Pd3Cu2AgIn2 (R3m) by SevenNet-0 (machine-learned potential) → conventional cell volume (hexagonal axes, Z = 3) 387.1 Å³